Computed values

Cu2CrScO4 (space group C2/m) was studied in PET-OMat-S (machine-learned potential), where its Voigt–Reuss–Hill shear modulus equals 41.46 GPa, its E_VRH equals 113.5 GPa, its frequency of the highest optical mode at Γ in the computed cell equals 720.1 cm-1, its Hill-averaged Poisson ratio equals 0.368, its longitudinal sound velocity vl (polycrystalline) equals 6.395 km s⁻¹ and its aggregate shear-wave velocity VS equals 2.919 km s⁻¹.

Mn2N (space group P-31m) was studied in r2SCAN, where its formation energy equals -0.35 eV atom⁻¹.

CaZnGe (space group #194) was studied in PET-OMat-S (machine-learned potential), where its formation energy equals -0.53 eV atom⁻¹.

Within PBEsol, Na2InBiIBr5 (space group #1) is found to have a directionally averaged hole effective mass (harmonic mean) of 0.621 mₑ, a Voigt–Reuss–Hill shear modulus of 4.76 GPa, an E_VRH of 13.01 GPa, a Hill-averaged Poisson ratio of 0.365 and a longitudinal sound velocity vl (polycrystalline) of 2.283 km s⁻¹.

Al3BP3Sb (space group #38) was studied in PBEsol, where its minimum optical phonon frequency ω_min at the Γ point (imaginary modes negative) equals 80.92 cm-1.

Mn2RhN (space group #166) was studied in r2SCAN, where its ωp equals 4.02 eV, its root-mean-square Fermi velocity equals 3.80 ×10⁵ m/s, its resistivity–mean free path product (ρλ) equals 12.5 ×10⁻¹⁶ Ω m², its ħω_p,min equals 3.49 eV, its ħω_p (max) equals 4.26 eV and its ρλ product along the best axis equals 11.6 ×10⁻¹⁶ Ω m².

TiTaGaN (space group #187) was studied in r2SCAN, where its G equals 107 GPa, its E-modulus equals 273 GPa, its Poisson's ratio equals 0.27, its volumetric mass density equals 9.76 g cm⁻³, its modulus of hydrostatic compression equals 197 GPa and its universal elastic anisotropy (AU) equals 0.20.

Ba2Sr3Ag4 (space group P21/c) was studied in r2SCAN, where its maximum ρλ over the transport axes equals 45.8 ×10⁻¹⁶ Ω m².

Within r2SCAN shifted to the HSE06 gap+SOC, RbPbBr3 (rubidium lead bromide) (space group #62) is found to have a n∞ of 2.05, an ε∞ of 4.19, a RI at 589 nm of 2.15, a long-wavelength refractive-index anisotropy of 0.079, a birefringence at 589 nm of 0.096 and a reciprocal dispersive power of 12.

Within r2SCAN, CoNi (space group #187) is found to have a D(EF) of 0.92 per eV per atom.

Within r2SCAN, Fe3Ni (space group #123) is found to have a d ln M/d ln V of 0.44 and a modulus of hydrostatic compression of 186 GPa.

Within r2SCAN+SOC, Cs3AlGe2O7 (space group #15) is found to have a r2SCAN gap with SOC of 4.29 eV.